Computed values

With r2SCAN, we obtain for rhombohedral PbZrO3 (R3c) a net moment of 0.00 μB per atom.
With r2SCAN, we obtain for BeUO4 (I41/amd) a net moment of 0.00 μB per atom.
Calculations on Zn2NBr (Pna21) with r2SCAN yield a net moment of 0.00 μB per atom.
Calculations on Tl2PtCl4 (P4/mmm) with r2SCAN+rVV10 yield a net moment of 0.00 μB per atom.
With r2SCAN+rVV10, we obtain for Sr3InAs3 (Pnma) a net moment of 0.00 μB per atom.
With r2SCAN+rVV10, we obtain for SrGeI4 (P21/m) a net moment of 0.00 μB per atom.
With r2SCAN+D4, we obtain for rhombohedral YOF a net moment of 0.00 μB per atom.
With PBE, we obtain for Co2PtPd3Ni6 (Pmm2) a net moment of 0.76 μB per atom.
Calculations on MnFeSi (P-3m1) with r2SCAN yield a net moment of 0.40 μB per atom.
With r2SCAN, we obtain for Tl2RuBr6 (C2/m) a net moment of 0.00 μB per atom.
With r2SCAN, we obtain for Sc2CoGe2 (C2/m) a net moment of 0.00 μB per atom.
With r2SCAN, we obtain for CaPO3F (Cc) a net moment of 0.00 μB per atom.
Calculations on Pb2WO5 (C2/m) with r2SCAN+U yield a net moment of 0.00 μB per atom.
With r2SCAN+rVV10, we obtain for Ti5Sn2S12 (P2/m) a net moment of 0.00 μB per atom.
With r2SCAN+rVV10, we obtain for LiSn2Se3 (Immm) a net moment of 0.00 μB per atom.
With r2SCAN+rVV10, we obtain for PaCl4F (P-1) a net moment of 0.00 μB per atom.
With r2SCAN+rVV10, we obtain for NaPtSi (Pnma) a net moment of 0.00 μB per atom.
With r2SCAN, we obtain for Cu2BeGeS4 (I-42m) a net moment of 0.00 μB per atom.
Calculations on Zr3Mo2Ga3B (P63/mcm) with r2SCAN yield a net moment of 0.00 μB per atom.
Calculations on Li3MgTaO5 (P-1) with r2SCAN yield a net moment of 0.00 μB per atom.
With r2SCAN+rVV10, we obtain for Zn2TiSnO6 (R3) a net moment of 0.00 μB per atom.
Calculations on NH4NaI2 (P-42m) with r2SCAN+rVV10 yield a net moment of 0.00 μB per atom.
Calculations on K2YCuSe3 (P21/m) with HSE06 yield a net moment of 0.00 μB per atom.
Calculations on NaLi2(N3)3 (R-3c) with r2SCAN yield a net moment of 0.00 μB per atom.
With r2SCAN+rVV10, we obtain for Cs4AsI (P4/mmm) a net moment of 0.00 μB per atom.
Calculations on CsHS2O7 (P-1) with r2SCAN yield a net moment of 0.00 μB per atom.
With r2SCAN, we obtain for KNaFeO(PO4) (P21/m) a net moment of 0.00 μB per atom.
With r2SCAN, we obtain for NaYGa4 (P-6m2) a net moment of 0.00 μB per atom.
Calculations on Hf3Ni3Sb4 (I-43d) with PBE yield a net moment of 0.00 μB per atom.
Calculations on LaTcSi (Pnma) with r2SCAN yield a net moment of 0.00 μB per atom.
Calculations on NaYTe2 (Fd-3m) with PBE yield a net moment of 0.00 μB per atom.
Calculations on Pd5B2 (C2/c) with r2SCAN yield a net moment of 0.00 μB per atom.